Computed values

compound & space group & theory & unit cell volume [Å³] & number of formula units Z \\
\hline
Ba$_2$AuI$_3$ & P2$_1$/m & r2SCAN+rVV10 & 462.7 & 2 \\